DFT results

Ba₂MoO₆Ta (Fm3̄m) was studied in r²SCAN+U, where its magnetic moment equals 0.0 μB per atom.

BrCs₂I₅Zr (I4mm) was studied in r²SCAN+rVV10, where its mean Bader charge (Cs) equals 0.84 e, its mean Bader charge (Zr) equals 2.09 e, its mean Bader charge (I) equals -0.62 e and its mean Bader charge (Br) equals -0.66 e.

Within r²SCAN, MnNiPtTa (Pmmm) is found to have a theoretical band gap with spin-orbit coupling of 0.00 eV.

MgN₆Sc₂Ta₃ (C2/m) was studied in r²SCAN, where its electrons per atom (filled shells, Sc 3d) equals 1.6, its band centre from the Fermi level (filled shells, Sc 3d) equals -4.31 eV, its electrons per atom (filled shells, Ta 5d) equals 3.2, its band centre from the Fermi level (filled shells, Ta 5d) equals -4.44 eV, its electrons per atom (filled shells, N 2p) equals 4.3 and its band centre from the Fermi level (filled shells, N 2p) equals -5.28 eV.

Rb3Sc2Cl9 (R-3c) was studied in r²SCAN+rVV10, where its distance to the next valence band equals 0.09 eV.

Nb₄Te₈Ti (P6₃/mmc) was studied in r²SCAN, where its volume equals 26 Å³ per atom.

Ni₄Sb₄TiZr₂ (Pm) was studied in r²SCAN, where its states at the Fermi level equals 0.40 per eV per atom.

ScInSe3 (Cmc21) was studied in r²SCAN+rVV10, where its mean Bader charge (Sc) equals 1.80 e, its mean Bader charge (In) equals 1.20 e and its mean Bader charge (Se) equals -1.00 e.

Within r²SCAN, BiCuMo₂O₈ (P1) is found to have a field gradient Vzz (Bi) of 26.0 ×10²¹ V/m², a field gradient's asymmetry (Bi) of 0.57, a quadrupole coupling size (Bi) of 265 MHz, a highest NQR line (Bi) of 43.0 MHz, a field gradient Vzz (Cu) of -6.67 ×10²¹ V/m² and a field gradient's asymmetry (Cu) of 0.42.

3R-NbSe₂ was studied in GFN1-xTB (tight binding) (remark: doubtful: it relaxed to a cell whose proportions differ from the given one's by over 8%), where its elastic constant C33 equals 187.1 GPa, its elastic constant C44 equals 2.89 GPa and its Poisson's ratio (Hill average) equals 0.409.

Within r²SCAN, LaYPdAg (F-43m) is found to have a plasma frequency of 4.69 eV, a rms Fermi velocity of 5.12 ×10⁵ m/s and a resistivity times mean free path of 12.1 ×10⁻¹⁶ Ω m².

The point defect Be_Fe in L12 Fe₃Ge (1 in every 24 substituted) was studied in PBEsol, where its density of states within about 0.4 eV of the Fermi level equals 0.941 states/eV per atom, its spin polarisation near the Fermi level equals -52.10 % and its largest spin moment on one atom equals 2.197 μB.

Within r²SCAN, SrP2 (P21/m) is found to have a mean Bader charge (Sr) of 1.41 e and a mean Bader charge (P) of -0.70 e.

Within r²SCAN, PdSiY₂ (Amm2) is found to have an electron-phonon coupling constant λ of 0.275 and an electrons' mean free path at 300 K of 5.927 nm.

Within r²SCAN, CaMgZn11 (C2/m) is found to have a plasma frequency of 5.70 eV, a rms Fermi velocity of 8.63 ×10⁵ m/s, a resistivity times mean free path of 13.9 ×10⁻¹⁶ Ω m², a lowest plasma frequency of 5.11 eV, a highest plasma frequency of 6.65 eV and a resistivity times mean free path along best axis of 11.3 ×10⁻¹⁶ Ω m².

CaO₃Sn₂ (Pnma) was studied in HSE06, where its theoretical layer band gap equals 2.90 eV.

P on Si's site next to P on Si's site in diamond cubic Si (Fd-3m) was studied in r²SCAN, where its binding energy (positive if they attract) (P_Si(+1) + P_Si(+1) → P_Si–P_Si(+2)) equals -0.87 eV.

Within r²SCAN+U, Ni₂O₅P (Pnma) is found to have a volume of 10 Å³ per atom.

Within r²SCAN+rVV10 and r²SCAN, ordered Mg₀.₇₅Cd₀.₂₅Te (P4̄3m) is found to have a mean longitudinal polar phonon of 29 meV.

Electrons as charge carriers in S₂Sc₂Te (Immm) was studied in r²SCAN + SOC (remark: The undoped crystal's own electrons and holes change the coefficient by 10 μV/K or more up to 10¹⁸ per cm³ at 900 K, and the second set's often at heavier doping and lower temperature too. Those values hang on the gap, and on giving electrons and holes the same relaxation time. r2SCAN usually makes a gap too narrow. HSE06 gives these bands a gap of 1.43 eV), where its Seebeck coefficient at 600 K (doping 1e+18 per cm³) equals -612 μV/K, its Seebeck coefficient at 600 K (doping 1e+19 per cm³) equals -415 μV/K, its Seebeck coefficient at 600 K (doping 1e+20 per cm³) equals -228 μV/K and its Seebeck coefficient at 600 K (doping 1e+21 per cm³) equals -95 μV/K.

Within r²SCAN, Al₂Nb₂Ti (P4/mbm) is found to have a bulk modulus of 150 GPa.

Within r²SCAN+U, double perovskite MnMoO₆Sr₂(101̄) surface (P2₁/c) (O termination above O and O) is found to have a filled surface states above valence top of 0.33 eV and a tensile surface stress averaged over directions of 0.8 N/m.

F₄In₂Sn (I4/mmm) (in the In₂PbF₄ lattice) was studied in HSE06, where its onset of strong absorption (10 per μm) equals 2.943 eV, its reflectance at 589 nm equals 19.23 %, its refractive index at 589 nm equals 2.562, its extinction coefficient at 589 nm equals 0.000, its refractive index at 193 nm equals 1.466 and its extinction coefficient at 193 nm equals 0.851.

Within r²SCAN+D3(BJ), BiLi₂SbSe₄ (P2/m) is found to have a theoretical band gap of 1.1 eV.